Simulation summary

With DD-RSH-CAM, we obtain for Sb on Sn's site in Ba3Sn2O7 in I4/mmm a transition level above valence band (+1/0) of 4.82 eV and a transition level below conduction band (+1/0) of 0.02 eV.